First-principles data

We ran r²SCAN on Sr2Cu3Ga5 (Ibam) and found that its resistivity times mean free path along worst axis is 18.6 ×10⁻¹⁶ Ω m².
We ran r2SCAN+rVV10 on MgTe (R3m) and found that its mean phonon frequency (Mg) is 228 cm-1 and its mean phonon frequency (Te) is 92 cm-1.
We ran r2SCAN+rVV10 on TlGaBr₄ (P2₁/c, monoclinic) and found that its distance to the next valence band is 0.00 eV.
When HgSnS₂ (P6₃mc, hexagonal) is calculated with PBE0, the calculated band gap is 1.56 eV.